Simulation summary

BaCrNiAs2 in I-4m2 | optPBE-vdW | volume: 21.2 Å³/atom
Mg6RhCu5 in Cmmm | DFT-r2SCAN | volume: 15.1 Å³/atom
NiZnC4N4 in P42/mcm | DFT-PBEsol | volume: 17.7 Å³/atom
CaI$_6$K$_2$Mn in R$\bar{3}$, No. 148 | r2SCAN+U+rVV10 | volume: 39.7 Å³/atom
FeRu$_2$Ti$_3$ in P4/mmm, No. 123, at 3 GPa | DFT-r2SCAN | volume: 13.7 Å³/atom
Be$_4$Ni$_4$RuTe in P4/nmm, No. 129 | DFT-r2SCAN | volume: 11.8 Å³/atom
ordered Fe$_3$Si$_{0.5}$Ge$_{0.5}$ in P$\bar{4}$m2, No. 115, 2 + 2 superlattice | DFT-r2SCAN | volume: 12.0 Å³/atom
CaRh$_{0.25}$Ru$_{0.75}$O$_3$ in Pnma, No. 62, disordered solid solution | DFT-r2SCAN | volume: 11.3 Å³/atom
LaMgSn$_2$ in P4/mmm, No. 123 | DFT-r2SCAN | volume: 27.0 Å³/atom
SnSi5 in P21/m | DFT-r2SCAN | volume: 22.1 Å³/atom
ordered Sr$_{0.8}$Ba$_{0.2}$Te in I4/mmm, No. 139 | r2SCAN+rVV10 | volume: 38.4 Å³/atom
Ir4MgZnHf2 in I4/mmm | DFT-PBEsol | volume: 15.4 Å³/atom